Simulation summary

Q: What does r²SCAN give for Sr4Ru4O11 (Pm)?
A: The formation energy per atom is -1.95 eV/atom.

Task: estimate the r²SCAN result for GaTiN₂ (Amm2, #38).
Answer: formation energy per atom -1.23 eV/atom

Task: estimate the r2SCAN+rVV10 result for YBe₂(BO₃)₂(OH) (C2, #5).
Answer: formation energy per atom -2.85 eV/atom

Task: estimate the r²SCAN result for LaGdO2Cl2 (P4mm).
Answer: formation energy per atom -3.43 eV/atom

Task: estimate the HSE06 result for YNaOS (R3̄m, #166).
Answer: formation energy per atom -2.45 eV/atom

Q: What does r²SCAN give for LiP₇ (I4₁/acd, #142)?
A: The formation energy per atom is -0.20 eV/atom.

Task: estimate the r²SCAN result for SrLa₂H₈ (Immm, #71).
Answer: formation energy per atom -0.69 eV/atom

Q: What does r²SCAN give for Nb₃Ga₂ (P4/mbm, #127)?
A: The formation energy per atom is -0.45 eV/atom.